We ran r²SCAN+rVV10 shifted to the HSE06 gap on C7H4AsF7N4S3 (P-1) and found that its refractive index at long wavelengths is 1.93, its electronic permittivity is 3.71, its refractive index at 589 nm is 2.09, its birefringence at long wavelengths is 0.661, its birefringence at 589 nm is 0.904 and its onset of direct absorption at 1 per μm is 2.64 eV. We ran HSE06 hybrid DFT on AlB3As4 (R3m) (+1% uniaxial strain along [1-100]) and found that its volume is 15.8 Å³ per atom. When Sc3SiC (Pm-3m) is calculated with r2SCAN meta-GGA, the formation energy is -0.78 eV per atom. When the (001) surface of Ag6Al (C2/m) (12.6 Å film) is calculated with r2SCAN meta-GGA, the mean distance to the nearest neighbour is 2.773 Å, the distance between the film's outermost nuclei is 11.38 Å and the shortest distance between two atoms is 2.685 Å. When SnGa2Te4 (Cccm) is calculated with r²SCAN+rVV10, the nearest neighbours (Ga–Te) is 2.62 Å and the nearest neighbours (Sn–Te) is 3.35 Å. When LiSrSF (P4/nmm) is calculated with BEEF-vdW, the lowest optical phonon at the zone centre (negative if imaginary) is 93.96 cm⁻¹. When holes in the valence band of ScB2C2 (Pbam) is calculated with r²SCAN with spin–orbit coupling (remark: The undoped crystal's own electrons and holes change the coefficient by 10 μV/K or more up to 10²¹ per cm³ at 300 K, up to 10²¹ at 600 K and up to 10²¹ at 900 K, and the second set's often at heavier doping and lower temperature too. Those values, of which some even have their sign reversed, hang on the overlap, and on giving electrons and holes the same relaxation time. r2SCAN can close a real gap), the Seebeck coefficient at 300 K (doping 1e+18 per cm³) is -3 μV/K, the Seebeck coefficient at 300 K (doping 1e+19 per cm³) is -3 μV/K, the Seebeck coefficient at 300 K (doping 1e+20 per cm³) is -3 μV/K and the Seebeck coefficient at 300 K (doping 1e+21 per cm³) is -3 μV/K. We ran r2SCAN meta-GGA on RhRaNaF6 (P312) and found that its hole mass (in the ab plane) is 47 m_e and its hole mass (along c) is 30 m_e. When fcc Al(110) with an orthorhombic ScAlN2(110) overlayer is calculated with r²SCAN+rVV10 (remark: carriers leaked into the film; an idealized interface; this method failed its lab check), the inverse interface capacitance with relaxed ions is -0.4 m²/F and the added equivalent oxide thickness with relaxed ions is -0.1 Å. We ran r2SCAN meta-GGA on InCuEr (P-62m) and found that its states at the Fermi level is 0.35 per eV per atom. We ran r2SCAN meta-GGA on Al20V2Lu (Fd-3m) and found that its interband ε2 (3 eV) is 22 and its interband ε2 (5 eV) is 7.4. We ran HSE06 hybrid DFT on ZrCuAuZn (F-43m) (remark: doubtful: it includes the strain energy of another functional's geometry) and found that its formation energy is -0.38 eV per atom. We ran MS0 on Bi2Pd4AgY (P4/mmm) (remark: doubtful: it includes the strain energy of another functional's geometry) and found that its energy of mixing from YPd2Bi and AgPd2Bi in the P4/mmm structure is -7.315 meV/atom. We ran r²SCAN with HSE06 band edges on Cl on O's site in Li2PdO2 (Immm) (remark: further charges may be stable) and found that its zero phonon line (hole capture at charge 0) is 2.09 eV, its relaxation energy (hole capture at charge 0) is 0.53 eV, its mean phonon energy (hole capture at charge 0) is 65 meV, its lower bound on the Huang Rhys factor (hole capture at charge 0) is 8.1, its classical barrier to nonradiative capture (hole capture at charge 0) is 1.15 eV and its emission peak if radiative (hole capture at charge 0) is 1.56 eV. When FeCaKCl5 (C2/c) is calculated with r²SCAN+U+rVV10, the distance to the next valence band of its spin is 0.00 eV. When Zr3Hf2N4 (P-3m1) (-1.5% biaxial strain parallel to (0001)) is calculated with DFT (PBEsol) (remark: doubtful: the average over energy may be far from the value at the Fermi level itself, and can even change the other way), the density of states within about 0.2 eV of the Fermi level is 0.440 states/eV per atom. We ran r²SCAN+U+rVV10 on Mn2CuBr6 (Ibam) and found that its mean Bader charge (Cu) is 0.79 e, its mean Bader charge (Mn) is 1.31 e and its mean Bader charge (Br) is -0.57 e. When WCrBiO6 (P42nm) is calculated with r²SCAN+U, the mean on site force constant (Bi) is 202 N/m, the mean on site force constant (Cr) is 287 N/m, the mean on site force constant (W) is 577 N/m and the mean on site force constant (O) is 206 N/m. We ran r2SCAN meta-GGA on Mg6Pd3Ag (P21/m) and found that its nearest neighbours (Mg–Pd) is 2.67 Å, its nearest neighbours (Mg–Ag) is 2.82 Å and its nearest neighbours (Mg–Mg) is 2.83 Å. We ran r²SCAN+rVV10 on ordered BiTe0.5Se2.5 (Cmcm) and found that its density is 5.85 g/cm³, its energy above competing phases is 138 meV/atom, its cohesive energy is 2.78 eV/atom and its states at Fermi level is 0.08 per eV per atom. We ran r²SCAN with spin–orbit coupling on holes in the valence band of double perovskite AlLiNa2H6 and found that its Seebeck coefficient at 900 K (doping 1e+18 per cm³) is 714 μV/K, its Seebeck coefficient at 900 K (doping 1e+19 per cm³) is 516 μV/K, its Seebeck coefficient at 900 K (doping 1e+20 per cm³) is 320 μV/K and its Seebeck coefficient at 900 K (doping 1e+21 per cm³) is 144 μV/K. We ran r2SCAN meta-GGA on Ru5Ta6Ti (Cmmm) and found that its states at Fermi level with spin-orbit coupling is 0.65 per eV per atom and its cohesive energy with spin-orbit coupling is 7.06 eV/atom. We ran r2SCAN meta-GGA on Al2InP3 (Cc) and found that its rms displacement at 298 K (P, a) is 0.084 Å, its rms displacement at 298 K (P, b) is 0.084 Å and its rms displacement at 298 K (P, c) is 0.085 Å. When Ag5Ba6Ge (Immm) is calculated with r2SCAN meta-GGA, the resistivity times mean free path along worst axis is 32.9 ×10⁻¹⁶ Ω m². We ran r2SCAN meta-GGA on InAu6Y2 (P-3m1) and found that its states at the Fermi level is 0.40 per eV per atom. We ran PET-MAD-S 1.6 (machine-learned potential) on GaIn3As2Sb2 (Pmm2) and found that its bulk modulus is 50 GPa. When Y2CmN3 (P-3m1) is calculated with r2SCAN meta-GGA, the electrons per atom (filled shells, Y 4d) is 1.4, the band centre from the Fermi level (filled shells, Y 4d) is -2.55 eV, the electrons per atom (filled shells, Cm 6d) is 1.5, the band centre from the Fermi level (filled shells, Cm 6d) is -2.62 eV, the electrons per atom (filled shells, Cm 5f) is 7.1 and the band centre from the Fermi level (filled shells, Cm 5f) is -2.29 eV. When RhPt2Sn4 (C2/m) is calculated with DFT (PBEsol), the volume is 20.6 Å³ per atom. We ran r2SCAN meta-GGA on Ti5Ni4P4 (I4/m) and found that its resistivity times mean free path along worst axis is 17.7 ×10⁻¹⁶ Ω m². When ZnNi3Sr2Ge4 (P-4m2) is calculated with r2SCAN meta-GGA, the mean Bader charge (Sr) is 1.35 e, the mean Bader charge (Ni) is -0.39 e, the mean Bader charge (Zn) is 0.10 e and the mean Bader charge (Ge) is -0.41 e. When Pt5Rh3 (P4/mmm) is calculated with r²SCAN with spin–orbit coupling, the magnetic anisotropy constant is 1.70 MJ/m³, the magnetic anisotropy energy is 0.42 meV per magnetic atom, the magnetic anisotropy field is 20 T, the magnetic hardness parameter is 6.89, the bound on the energy product is 9 kJ/m³ and the spin magnetisation is 0.21 T. When USn2Se4 (Pbam) is calculated with r²SCAN+rVV10 shifted to the HSE06 gap, the refractive index at long wavelengths is 2.86, the electronic permittivity is 8.17, the refractive index at 589 nm is 3.25, the birefringence at long wavelengths is 0.191, the birefringence at 589 nm is 0.403 and the onset of direct absorption at 1 per μm is 1.77 eV.